First-principles data

- SrRuO4 in I4_1/a, No. 88: HSE06 computed VBM–CBM gap 2.21 eV
- Zn2SnGeP4 in I-4, No. 82: HSE06 computed VBM–CBM gap 1.89 eV
- C17H16OS in P-1, No. 2: HSE06 computed VBM–CBM gap 4.42 eV
- spinel ZnGa2O4 in Fd-3m: TASK computed VBM–CBM gap 4.27 eV